Task: estimate the r2SCAN result for TaSc2Ba3O9 (space group No. 164).
Answer: quadrupole coupling size (Ta) 32.4 MHz and highest NQR line (Ta) 6.95 MHz

Task: estimate the r2SCAN+SOC result for holes in AuInS2 (space group P63/mmc) (remark: The undoped crystal's own electrons and holes change the coefficient by 10 μV/K or more up to 10¹⁸ per cm³ at 900 K, and the second set's often at heavier doping and lower temperature too. Those values hang on the gap, and on giving electrons and holes the same relaxation time. r2SCAN usually makes a gap too narrow. HSE06 gives these bands a gap of 1.82 eV).
Answer: Seebeck coefficient at 900 K (doping 1e+18 per cm³) 757 μV/K, Seebeck coefficient at 900 K (doping 1e+19 per cm³) 569 μV/K, Seebeck coefficient at 900 K (doping 1e+20 per cm³) 371 μV/K and Seebeck coefficient at 900 K (doping 1e+21 per cm³) 176 μV/K